First-principles data

Calculations on tetragonal Ac<sub>2</sub>HfN<sub>2</sub>Te<sub>2</sub> (space group I4/mmm) with DFT (r2SCAN) yield an average volume per atom of 24.2 Å³ per atom. Calculations on rhombohedral Ba<sub>2</sub>LaSbO<sub>6</sub> (space group R-3) (-1.5% biaxial strain in the (0001) plane, other dimensions held) with HSE06@PBE yield a theoretical bandgap energy of 6.19 eV. With r2SCAN+SOC, we obtain for hole transport in orthorhombic PbS (space group Pnma) (remark: The undoped crystal's own electrons and holes change the coefficient by 10 μV/K or more up to 10¹⁸ per cm³ at 900 K, and the second set's often at heavier doping and lower temperature too. Those values hang on the gap, and on giving electrons and holes the same relaxation time. r2SCAN usually makes a gap too narrow. HSE06 gives these bands a gap of 1.31 eV) a largest ratio of power factor to scattering time at 300 K with a thermopower of at least 100 μV/K in magnitude of 10 ×10¹⁰ W/(m K² s). With PET-OMat-S (machine-learned potential), we obtain for tetragonal MoZrCN (space group P4mm) a heat of formation of -0.68 eV atom⁻¹. With DFT (r2SCAN), we obtain for Ni6GeSb (space group Pmm2) a n(Ni 3d) per atom summed over filled states of 8.9, an occupied Ni 3d band center relative to the Fermi level of -1.96 eV, a n(Ge 4s) per atom summed over filled states of 1.5, an occupied Ge 4s band center relative to the Fermi level of -10.03 eV, a n(Ge 4p) per atom summed over filled states of 3.2 and an occupied Ge 4p band center relative to the Fermi level of -4.73 eV. Calculations on rhombohedral Y<sub>2</sub>Co<sub>7</sub> (space group R-3m) with DFT (r2SCAN) yield a mass density of 7.57 g/cm3, a ΔE vs. competing phases of 35 meV/atom and a cohesive energy per atom of 4.68 eV atom⁻¹. Calculations on cubic AgCr<sub>4</sub>SnSe<sub>8</sub> (space group F-43m) with DFT (r2SCAN) yield a bulk elastic modulus of 67 GPa. With DFT (r2SCAN), we obtain for LiPd2Al4 (space group R-3m) a heat of formation of -0.67 eV atom⁻¹. With DFT (PBEsol), we obtain for tetragonal YCo<sub>2</sub>Ge<sub>2</sub> (space group I4/mmm) (-3% biaxial strain in the (001) plane) an electronic density of states near the Fermi level (within about 0.2 eV) of 0.466 states/eV per atom, an E(ε) − E(0) of 20.74 meV/atom and an average in-plane stress (tensile positive) of -7.825 GPa. With r2SCAN+SOC, we obtain for electrons in ZnAs2 (space group P21/c) (remark: The undoped crystal's own electrons and holes change the coefficient by 10 μV/K or more up to 10¹⁸ per cm³ at 600 K and up to 10¹⁹ at 900 K, and the second set's often at heavier doping and lower temperature too. Those values hang on the gap, and on giving electrons and holes the same relaxation time. r2SCAN usually makes a gap too narrow. HSE06 gives these bands a gap of 0.91 eV) a S at carrier concentration 1e+18 cm⁻³ and T = 600 K of -386 uV/K, a S at carrier concentration 1e+19 cm⁻³ and T = 600 K of -230 uV/K, a S at carrier concentration 1e+20 cm⁻³ and T = 600 K of -144 uV/K and a S at carrier concentration 1e+21 cm⁻³ and T = 600 K of -64 uV/K. Calculations on CB electrons in orthorhombic SrSn<sub>4</sub>Te<sub>5</sub> (space group Immm) with HSE06+SOC yield a largest ratio of power factor to scattering time at 300 K with a thermopower of at least 100 μV/K in magnitude of 11 ×10¹⁰ W/(m K² s) and a largest ratio of power factor to scattering time at 600 K with a thermopower of at least 100 μV/K in magnitude of 41 ×10¹⁰ W/(m K² s). With DFT (r2SCAN), we obtain for orthorhombic Ba<sub>4</sub>AlSbO<sub>8</sub> (space group Cmmm) an average Ba vibrational frequency ω<sub>av</sub> of 114 1/cm, an average Al vibrational frequency ω<sub>av</sub> of 332 1/cm, an average Sb vibrational frequency ω<sub>av</sub> of 244 1/cm and an average O vibrational frequency ω<sub>av</sub> of 378 1/cm. Calculations on Ba4Mo3O10 (space group I4/mmm) with r2SCAN+U yield a heat of formation of -2.68 eV atom⁻¹. With DFT (r2SCAN), we obtain for rhombohedral Y<sub>8</sub>As<sub>3</sub>PS<sub>4</sub> (space group R-3m) a 450 nm reflectance of 24 %, a 550 nm reflectance of 17 %, a 633 nm reflectance of 6 % and a 650 nm reflectance of 4 %. Calculations on orthorhombic RbCe<sub>2</sub>AgSe<sub>4</sub> (space group Cmcm) with r2SCAN+rVV10 yield a mean Rb Bader volume of 27.4 Å3, a mean Ag Bader volume of 21.4 Å3, a mean Ce Bader volume of 21.5 Å3 and a mean Se Bader volume of 36.0 Å3. Calculations on CB electrons in monoclinic InB<sub>5</sub>O<sub>8</sub>(OH)<sub>2</sub> (space group C2) with HSE06+SOC yield a S at carrier concentration 1e+18 cm⁻³ and T = 300 K of -516 uV/K, a S at carrier concentration 1e+19 cm⁻³ and T = 300 K of -320 uV/K, a S at carrier concentration 1e+20 cm⁻³ and T = 300 K of -142 uV/K and a S at carrier concentration 1e+21 cm⁻³ and T = 300 K of -33 uV/K. Calculations on orthorhombic C<sub>2</sub>H<sub>6</sub>IP (space group Pbca) with HSE06+D3 yield a theoretical bandgap energy of 4.05 eV. With DFT (r2SCAN), we obtain for rhombohedral Y<sub>4</sub>Pt<sub>2</sub>Ag (space group R-3m) an elastic stiffness C11 of 115 GPa, an elastic stiffness C12 of 78.0 GPa, an elastic stiffness C13 of 69.1 GPa, an elastic stiffness C33 of 112 GPa, an elastic stiffness C44 of 36.9 GPa and an elastic stiffness C14 of 4.8 GPa. Calculations on V2Ir3Pt (space group Cmmm) with DFT (r2SCAN) yield a bulk elastic modulus of 305 GPa. Calculations on a film of HfSi<sub>2</sub>(010) on PdSb<sub>2</sub>(110) with r2SCAN+rVV10 yield a work of separation of 2.46 J/m², a shortest interatomic distance across the interface of 2.39 Å and a Φ(HfSi<sub>2</sub>) − Φ(PdSb<sub>2</sub>) of -0.39 eV. With DFT (r2SCAN), we obtain for orthorhombic Mg(BH<sub>4</sub>)<sub>2</sub> (space group F222) an average volume per atom of 15.0 Å³ per atom. Calculations on tavorite LiCr(PO<sub>4</sub>)F with r2SCAN+U yield a magnetic moment per atom of 0.38 μB/atom. With r2SCAN+rVV10 shifted to the HSE06 gap, we obtain for tetragonal Cs<sub>2</sub>TlVSe<sub>4</sub> (space group I-42m) a theoretical optical absorption onset relative to E<sub>g</sub> of 0.04 eV, a direct absorption onset at α = 10 μm⁻¹ of 2.47 eV, a direct contribution to the absorption coefficient at 589 nm of 0.00 per μm and an ideal PCE at 0.5 μm absorber thickness (direct transitions only) of 13.4 %. Calculations on monoclinic CrZr<sub>2</sub>S<sub>4</sub> (space group C2/m) with DFT (r2SCAN) yield a Cr-site V<sub>zz</sub> of -1.02 ×10²¹ V/m², an EFG asymmetry parameter η at the Cr site of 0.76, a Cr quadrupolar coupling constant C<sub>Q</sub> (absolute value) of 3.69 MHz, a highest NQR transition frequency for Cr of 2.01 MHz, a Zr-site V<sub>zz</sub> of -3.25 ×10²¹ V/m² and an EFG asymmetry parameter η at the Zr site of 0.13.